Formula & Symmetry & Method & Result \\
\hline
orthorhombic NiPuC$_2$ & Amm2 & PET-OMat-S (machine-learned potential) & unit cell volume (8 atoms) 99.38 Å³ \\
trigonal PtBa$_3$I$_4$ & P$\bar{3}$m1 & rev-vdW-DF2 & unit cell volume 360.7 Å³; number of formula units Z 1 \\